Calculated properties

crystal & symmetry & system & theory & remark & result & measured \\
\hline
UCr2Rb2O10 & P-1 & - & r2SCAN shifted to the HSE06 gap & - & refractive index at long wavelengths 1.87; electronic permittivity 3.51; refractive index at 589 nm 1.93; birefringence at long wavelengths 0.085; birefringence at 589 nm 0.095; Abbe number 20 & - \\
BaH2SiP4O14 & P-1 & CB electrons & r2SCAN + spin-orbit coupling & - & highest power factor over relaxation time (300 K) 3.0 ×10¹⁰ W/(m K² s); highest power factor over relaxation time (600 K) 8.3 ×10¹⁰ W/(m K² s); highest power factor over relaxation time (900 K) 14 ×10¹⁰ W/(m K² s) & - \\
CaCN2(01-12) [R-3m]/Bi2Se3(0001) [R-3m] heterostructure & - & - & r2SCAN+rVV10 with HSE06 band edges & - & valence offset (film less substrate) 0.23 eV & - \\
perovskite sodium manganese trifluoride & - & - & GGA-PBE & in its own antiferromagnetic order & net moment 0.00 μB/atom & - \\
C20H36Sn2 & P-1 & - & r2SCAN+rVV10 & - & computed least direct gap 2.72 eV; computed band gap with spin-orbit coupling 2.51 eV & - \\
Au2Zr4C3 & P-3m1 & - & r²SCAN & - & shear modulus 102 GPa; Young's modulus 256 GPa & - \\
Cu3Tb7Te12(11-22) slab & P31m & - & r²SCAN & - & surface energy 0.40 J/m2 & - \\
WSb3P6O24 & R3 & - & r2SCAN+U shifted to the HSE06 gap & - & refractive index at long wavelengths 1.88; electronic permittivity 3.54; refractive index at 589 nm 1.72; birefringence at long wavelengths 0.018; birefringence at 589 nm 0.045; onset of direct absorption at 1 per μm 1.63 eV & - \\
Fe6Si & R-3m & - & r²SCAN & - & reflectance (450 nm) 50 %; reflectance (550 nm) 52 %; reflectance (633 nm) 56 %; reflectance (650 nm) 56 % & - \\
Ga3GeSe3 & R3m & - & r2SCAN+rVV10 & - & shear modulus 26 GPa; Young's modulus 66 GPa & - \\
CdMg5O6 & C2/m & at 600 kelvin & r²SCAN & - & frequency below which heat is carried (50%) 87 cm-1; frequency below which heat is carried (90%) 330 cm-1 & - \\
SnPtV6 & Pm-3 & - & r²SCAN & - & interband ε2 (3 eV) 18; interband ε2 (5 eV) 9.6 & - \\
rhombohedral LAO & - & Al self-interstitial (Al_i), at the chemical potential limit most favorable to the defect & r2SCAN with HSE06 band edges & further charges may be stable & formation energy with Fermi level in mid gap 3.90 eV & - \\
AuSn(10-11) [P63/mmc]/MgO(100) [Fm-3m] interface & - & - & r2SCAN+rVV10 & - & shortest distance across 2.43 Å & - \\
Ge3SnTe4 & I-42m & - & r²SCAN & doubtful: it relaxed to a cell whose proportions differ from the given one's by over 8%; without LO-TO splitting & top optical phonon 144 cm-1 & - \\
Ca3UO6 & R-3 & - & r²SCAN & - & energy of formation -3.42 eV/atom & Ca3UO6 (phase not stated): formation enthalpy -3305.4 kJ/mol (298.15 K, solution calorimetry) \\